Computed values

Ni2In3(01-11) with a ZrB2(10-11) overlayer; r²SCAN+rVV10; work of separation: 2.45 J m-2; d_min (film–substrate): 2.04 Å; ΔΦ (ZrB2 relative to Ni2In3): -0.10 eV
GaTe(20-1) with a Cs(100) overlayer; r²SCAN+rVV10 (remark: this method failed a lab check: work of separation); work of separation: 0.64 J m-2
HgI2(001) with a TaC(100) overlayer; r²SCAN+rVV10 (remark: this method failed a lab check: work of separation); work of separation: 0.552 J m-2
BAs(100) with a SrS(100) overlayer; r²SCAN+rVV10; work of separation: 0.787 J m-2; d_min (film–substrate): 1.94 Å; interfacial dipole energy: -1.82 eV
Cmcm YSi(111) on R-3m NaYS2(10-14); r²SCAN+rVV10 (remark: this method failed a lab check: work of separation); work of separation: 0.73 J m-2
P42/mnm ZnF2(110) on I41/amd ZrSiO4(100); r²SCAN+rVV10; work of separation: 0.828 J m-2; d_min (film–substrate): 2.09 Å; interfacial dipole energy: 1.26 eV
Ti(0001)–Hf-terminated orthorhombic perovskite-type SrHfO3(101) interface; r²SCAN+rVV10 (remark: this method failed a lab check: a work of adhesion's change between two substrates); work of separation: 2.20 J m-2; work of adhesion (capped at twice the metal surface energy): 2.20 J m-2; angle of contact: 95 °
VB(010) with an YCu5(10-10) overlayer; r²SCAN+rVV10; work of separation: 4.05 J m-2; d_min (film–substrate): 2.12 Å; ΔΦ (YCu5 relative to VB): 0.39 eV
GdTaO4(010) with a La2SiO5(100) overlayer; r²SCAN+rVV10; work of separation: 1.43 J m-2; d_min (film–substrate): 2.25 Å; interfacial dipole energy: -2.30 eV
P4/mmm TaRu(110) on R-3 Y6WO12(10-11); r²SCAN+rVV10 (remark: this method failed a lab check: work of separation); work of separation: 2.64 J m-2
CdCN2(01-12) with a ThOTe(001) overlayer; r²SCAN+rVV10; work of separation: 0.330 J m-2; d_min (film–substrate): 3.28 Å; interfacial dipole energy: -0.183 eV
FeS2(100) with an Ar(100) overlayer; r²SCAN+rVV10; work of separation: 0.213 J m-2; d_min (film–substrate): 3.23 Å; interfacial dipole energy: -0.599 eV
Fdd2 TiP2S6(110) on P63mc CdSe(10-10); r²SCAN+rVV10; work of separation: 0.214 J m-2; d_min (film–substrate): 2.56 Å; interfacial dipole energy: 0.431 eV